Simulation summary

According to DFT (r2SCAN), LiDyP4O12 in No. 15 has an E_f of -2.7 eV/atom.
At the r2SCAN+U level, K2UBr4Cl2 in No. 12 shows an E_f of -1.9 eV/atom.
According to r2SCAN+rVV10, InAsTe3 in No. 11 has an E_f of -0.2 eV/atom.
At the PET-OMat-S (machine-learned potential) level, NbCo4Ru5 in P4/mmm shows an E_f of 0.2 eV/atom.
At the vdW-DF2 level, Hf2Fe6B in No. 225 shows an E_f of -0.2 eV/atom.
According to DFT (r2SCAN), ReOsB3 in P63mc has an E_f of -0.4 eV/atom.
According to DFT (r2SCAN), YZnSi in No. 109 has an E_f of -0.7 eV/atom.
According to DFT (r2SCAN), CuTi2Te4 in No. 227 has an E_f of -0.7 eV/atom.
At the r2SCAN+rVV10 level, Ca2IrAlO6 in No. 12 (remark: doubtful: it includes the strain energy of another functional's geometry) shows an E_f of -2.6 eV/atom.
According to DFT (r2SCAN), Zr13S24 in No. 2 has an E_f of -1.8 eV/atom.
According to r2SCAN+rVV10, ZrSnSi2Se6 in No. 5 has an E_f of -0.8 eV/atom.
According to MACE-MPA-0 (machine-learned potential), Ti2CoAu in No. 123 (remark: doubtful: it relaxed to a cell whose proportions differ from the given one's by over 8%) has an E_f of -0.3 eV/atom.